DFT results

At the DFT (r2SCAN) level, iron beryllium silicide (Fe3BeSi2) (space group P-3m1) shows a maximum atomic magnetic moment μ_max of 0.56 μB, a magnetization of 0.19 T, an abs(P(E_F)) of 64 % and an energy gain of the FM state over the most stable alternative spin configuration of 14 meV per magnetic atom.